compound & symmetry & method & mean energy of a set of vacancies [eV] \\
\hline
Al2 Ca3 Si2 & Immm & r2SCAN & 1.74 \\
Cu9Si & Cmmm & r2SCAN & 0.72 \\
Fe1 Nb8 Si3 & P422 & r2SCAN & 2.50 \\